Computed values

According to r²SCAN+U+V (U and V by linear response), monoclinic AgCrF7 in C2/m (element: Ag) has a band gap calculated with r²SCAN+U+V of 1.58 eV.